RbCdAsF6 (P312, no. 149) / r2SCAN+D3(BJ)-ATM (remark: doubtful) / hole mass (harmonic mean over directions): 6.360 m_e
C5H10ClN3 (P212121, no. 19) / r2SCAN+rVV10 / electrons per atom (filled shells, Cl 3p): 5.7 / band centre from the valence band top (filled shells, Cl 3p): -0.40 eV
SrMgSn2Al (I-4m2, no. 119) / r2SCAN+SOC / density of states within about 0.2 eV of the Fermi level: 0.302 states/eV per atom
Fr2KMn2F7 (I4/mmm) / r2SCAN+U / distance to the next valence band of its spin: 0.00 eV
MoIrPt (Imm2, no. 44) / DFT-r2SCAN / volume: 14.9 Å³/atom
HgCd2Te3 (Cmc21), Hg vacancy, in the growth that favours it most / r2SCAN+rVV10 with HSE06 band edges / formation energy with Fermi level in mid gap: 1.09 eV
Ga4C3 (R-3m, no. 166), +1.6% biaxial (0001) strain at constant perpendicular cell length / DFT-HSE06 / lowest optical phonon at the zone centre (negative if imaginary): 97.25 cm⁻¹
C17H14O8 (P-1, no. 2) / r2SCAN+rVV10 / nearest neighbours (H–O): 0.99 Å / nearest neighbours (C–H): 1.08 Å / nearest neighbours (C–O): 1.21 Å / nearest neighbours (C–C): 1.34 Å
SiAsSe (Pnna, no. 52), conduction electrons / r2SCAN + SOC / highest power factor over relaxation time (300 K): 19 ×10¹⁰ W/(m K² s) / highest power factor over relaxation time (600 K): 30 ×10¹⁰ W/(m K² s) / highest power factor over relaxation time (900 K): 42 ×10¹⁰ W/(m K² s)
HfTi2Ru3 (P4/mmm, no. 123) / DFT-r2SCAN / bulk modulus: 221 GPa
sinoite (Si2ON2), vanadium atom occupying a Si lattice site / r2SCAN with HSE06 band edges / transition level above valence band (+1/0): 2.07 eV / transition level below conduction band (+1/0): 4.54 eV / transition level above valence band (0/-1): 3.63 eV / transition level below conduction band (0/-1): 2.98 eV / transition level above valence band (-1/-2): 6.42 eV / transition level below conduction band (-1/-2): 0.18 eV
double perovskite NaPr2IrO6 / DFT-r2SCAN / bulk modulus: 123 GPa
Ti3MoSn2 (Cmmm), 119Sn Mössbauer spectrum / DFT-r2SCAN / isomer shift against CaSnO3 or SnO2 (Sn): 1.61 mm/s / quadrupole splitting (Sn): 0.42 mm/s / field gradient Vzz (Sn): -4.78 ×10²¹ V/m² / field gradient's asymmetry (Sn): 0.62
Cs2SiH6 (Fm-3m), -1% uniaxial strain along [001] / HSE06+BSE / binding energy of the lowest direct exciton: 0.770 eV / refractive index at 589 nm with excitons: 1.949
Sc3Ni3Al (Cmcm, no. 63) / DFT-r2SCAN / states at the Fermi level: 0.57 per eV per atom
Fe2Te3O12 (P21/c, no. 14) / DFT-PBEsol (remark: not the ground state) / mean electron mass: 1.60 m_e